HSE06 + spin-orbit coupling predicts that Ba3Sb2O in Pbam has a undoped conductivity over relaxation time (600 K) of 0.0015 ×10¹⁸ per Ω m s and a undoped conductivity over relaxation time (900 K) of 0.047 ×10¹⁸ per Ω m s.

r²SCAN+rVV10 gives 2H-WS$_{2}$ in P6$_{3}$/mmc, No. 194 a bulk modulus of 60 GPa. Experimentally, WS2 (P63/mmc) has a bulk modulus of 61 GPa.

r²SCAN+rVV10 gives AlGePo in R$\bar{3}$m, No. 166 an electrons per atom (filled shells, Po 6p) of 4.2 and a band centre from the valence band top (filled shells, Po 6p) of -3.22 eV.

r²SCAN+rVV10 predicts that Au$_{2}$RuO$_{5}$ in Imma, No. 74 has a largest atomic moment of 0.58 μB, a magnetisation of 0.00 T and a lead of parallel spins over the best other order of -54 meV per magnetic atom.